AuAgPdLa [R3m, #160]
functional: r2SCAN
formation energy: -0.61 eV per atom

PtAcPO [P4/nmm, #129], spin-paired calculation
functional: r2SCAN+rVV10
formation energy: -2.09 eV per atom